Calculations on ZnCoCr4O8 (F-43m) with r2SCAN+U yield a G-modulus of 77.4 GPa, an E of 206 GPa, a Poisson coefficient of 0.33, a calculated density of 5.27 g/cm³, a B of 198 GPa and an elastic anisotropy index Aᵁ of 0.28.